When orthorhombic Ba4Hf3TiO12 (Amm2) is calculated with GGA-PBEsol, the unit cell volume (40 atoms) is 561.3 Å³.

When K2CdSnS4 (I-4) is calculated with GGA-PBEsol, the unit cell volume (16 atoms) is 450.8 Å³ and the volume per atom is 28.17 Å³.

When orthorhombic Y4PtTe3 (Cmmm) is calculated with r2SCAN+rVV10, the unit cell volume (Z = 2) is 452.5 Å³ and the volume per atom is 28.28 Å³.

When Mg3Ag2 (I4/mmm) is calculated with r²SCAN, the unit cell volume (Z = 2) is 188.3 Å³.

When orthorhombic Ta2MoWS8 (Pmm2) is calculated with optPBE-vdW, the unit cell volume (12 atoms) is 235.3 Å³.

We ran r²SCAN on monoclinic Pd5S2 (C2/c) and found that its unit cell volume (Z = 4) is 426.7 Å³.

We ran HSE on orthorhombic Ba2SO (Pnnm) and found that its unit cell volume is 217.6 Å³ and its number of atoms in the cell is 8.

We ran PET-OMat-S (machine-learned potential) on hexagonal SrRh3Zn2 (P6/mmm) and found that its unit cell volume is 107.5 Å³, its number of atoms in the cell is 6 and its volume per atom is 17.91 Å³.

We ran r2SCAN+rVV10 on orthorhombic Ba11InAs9 (Iba2) and found that its unit cell volume is 2825 Å³ and its number of formula units Z is 4.

When trigonal CsAg2TlSe2 (P-3m1) is calculated with GAM, the unit cell volume (Z = 1) is 200.4 Å³.

When SnSi3O8 (P2/m) is calculated with GGA-PBEsol, the unit cell volume is 106.5 Å³, the number of atoms in the cell is 12 and the volume per atom is 8.877 Å³.

We ran GGA-PBEsol on tetragonal Rb2HgSnTe4 (I-42m) and found that its unit cell volume (16 atoms) is 563.4 Å³.

When monoclinic Ag2Nb2SeS5 (Cm) is calculated with SevenNet-0 (machine-learned potential), the unit cell volume is 387.9 Å³, the number of atoms in the cell is 20 and the volume per atom is 19.39 Å³.

When hexagonal FeCoPt (P-6m2) is calculated with EAM (force field), the unit cell volume (Z = 1) is 35.41 Å³.

When LiMnPdSn (F-43m) is calculated with r²SCAN, the unit cell volume (16 atoms) is 256.3 Å³.

When Y2CI2 (R-3m) is calculated with r2SCAN+rVV10, the unit cell volume (hexagonal axes, Z = 3) is 404.1 Å³.